Computed values

r²SCAN gives silver selenide (Ag$_7$Se) (No. 225) a states at the Fermi level per eV per atom of its element (Ag 4d) of 0.033 and a states at the Fermi level per eV per atom of its element (Se 4p) of 0.50.
r²SCAN+U gives Ba$_6$IrNi$_3$O$_{18}$Sc$_2$ (No. 156) an energy of formation of -2.37 eV per atom.
r²SCAN gives the Mg-Ir-Cu-Zn compound MgIrCuZn (No. 47) a states at the Fermi level per eV per atom of its element (Ir 5d) of 0.40, a states at the Fermi level per eV per atom of its element (Cu 3d) of 0.045 and a states at the Fermi level per eV per atom of its element (Zn 3d) of 0.008.
r²SCAN gives Y4CoAg (F-43m) a volume of 24.7 Å³ per atom.
r²SCAN predicts that Tl2HgCdF6 (C2/m) has a field gradient Vzz (Tl) of -3.46 ×10²¹ V/m², a field gradient's asymmetry (Tl) of 0.49, a field gradient Vzz (Cd) of -1.50 ×10²¹ V/m² and a field gradient's asymmetry (Cd) of 0.33.
HSE06 gives MgO$_{10}$P$_2$V$_2$ (No. 14) a computed band gap of 3.42 eV.
r²SCAN gives the Cu-Al compound CuAl (No. 141) an interband ε2 (3 eV) of 11 and an interband ε2 (5 eV) of 7.2.
r²SCAN+rVV10 predicts that potassium cadmium phosphide (K$_4$CdP$_2$) (No. 166) has a bulk modulus of 19 GPa.